Simulation summary

VFeCoGa [F$\bar{4}$3m, no. 216]
functional: LDA
remark: other calculations of this phase find no net moment
net magnetic moment per formula unit: 0.77 μB

LiIn2Al2As3Te2 [I-4m2]
functional: r²SCAN+rVV10
total magnetic moment per formula unit: 0.00 μB

B$_{5}$C$_{2}$ [C2/c, no. 15]
functional: r2SCAN
total magnetic moment: 0.00 μB per formula unit

HfNb$_{6}$Pt [P4mm, no. 99]
functional: r2SCAN
net moment: 0.00 μB/formula unit

ZrFe$_{6}$Ga$_{6}$ [Immm, no. 71]
functional: r2SCAN
net magnetic moment: 13.93 μB per formula unit

USi [Pnma, no. 62]
functional: HISS
remark: other calculations of this phase find no net moment
net moment: 2.17 μB/formula unit

Hf$_{3}$NbFe$_{4}$ [P4/mmm, no. 123]
functional: WC
remark: other calculations of this phase find no net moment
net magnetic moment per formula unit: 1.04 μB

CsKCrF$_{6}$ [F$\bar{4}$3m, no. 216]
functional: PBE
remark: another spin order may be lower
magnetic moment: 2.00 μB per formula unit

TaVSi [Pnma]
functional: r2SCAN
magnetic moment per formula unit: 0.00 μB

YNi$_{2}$Au$_{3}$ [Cm, no. 8]
functional: r2SCAN
magnetic moment per formula unit: 0.00 μB

CaPbF$_{4}$ [Fd$\bar{3}$m, no. 227]
functional: HSE06
total spin moment: 0.00 μB/formula unit

Pr$_{2}$Co$_{2}$Si$_{2}$I [P$\bar{4}$m2, no. 115]
functional: r2SCAN
remark: 4f moments left out
total spin moment per formula unit: 0.00 μB

Gd$_{8}$Lu$_{4}$Al$_{17}$Si$_{3}$O$_{45}$N$_{3}$ [P1, no. 1]
functional: r2SCAN
remark: the magnetic order is undecided
magnetic moment: 0.00 μB per formula unit

La$_{2}$TiAl$_{3}$ [R$\bar{3}$m, no. 166]
functional: r2SCAN
total spin moment per formula unit: 0.00 μB

Ta$_{4}$AlP [P4/mcc, no. 124]
functional: r2SCAN
net magnetic moment: 0.00 μB per formula unit

RaGe2Br6 [Cmmm]
functional: r²SCAN+rVV10
magnetic moment: 0.00 μB/formula unit

In$_{3}$Al$_{8}$SbP$_{12}$ [P1, no. 1]
functional: r2SCAN
magnetic moment per formula unit: 0.00 μB

HfZrSbI$_{2}$ [P3m1, no. 156]
functional: r²SCAN+rVV10
magnetic moment: 0.00 μB per formula unit

GdLuGaAlO6 [P-1]
functional: HSE06
remark: the magnetic order is undecided
net moment: 0.00 μB/formula unit

LaGe2O5F [Cm]
functional: r2SCAN
net magnetic moment: 0.00 μB per formula unit

AgGa3As2Te2 [P-4m2]
functional: r²SCAN+rVV10
total magnetic moment per formula unit: 0.00 μB

GdCuS2 [P21/c]
functional: r²SCAN+D3
net moment: 0.00 μB per formula unit

Na$_{2}$CdMnBr$_{6}$ [R3, no. 146]
functional: r²SCAN+U+rVV10
net moment: 0.00 μB/formula unit

Cu$_{2}$GaAlSe$_{4}$ [I$\bar{4}$, no. 82]
functional: HSE06+D3
magnetic moment per formula unit: 0.00 μB

LaGdNi4Ga2 [P-6m2]
functional: r2SCAN
remark: another spin order may be lower
total magnetic moment: 7.20 μB/formula unit

MnPtNi$_{4}$ [Cmmm, no. 65]
functional: mBEEF
total magnetic moment: 7.01 μB/formula unit

Cu11Mn13O32 [C2/m]
functional: r²SCAN+U
net magnetic moment: 38.00 μB/formula unit

TiNi6Ge6 [P6/mmm]
functional: PBEsol
remark: another spin order may be lower
total magnetic moment per formula unit: 0.67 μB

LiNbO3-type MgTiO$_{3}$ [R3c, no. 161]
functional: r2SCAN
net magnetic moment per formula unit: 0.00 μB

BeMo$_{2}$O$_{4}$ [Fd$\bar{3}$m, no. 227]
functional: r²SCAN+U
magnetic moment: 6.00 μB per formula unit

MnFe$_{2}$Si [Pm$\bar{3}$m, no. 221]
functional: PBEsol
remark: not the ground state
total spin moment per formula unit: 3.00 μB

SrAg$_{2}$Se$_{2}$ [P$\bar{3}$m1, no. 164]
functional: r²SCAN+rVV10
magnetic moment per formula unit: 0.00 μB